Simulation summary

WTeS on TiNBr; r²SCAN+rVV10 with HSE06 band edges (remark: this method failed a lab check: barrier for holes); valence band offset Ev(TiNBr) − Ev(WTeS) -0.914 eV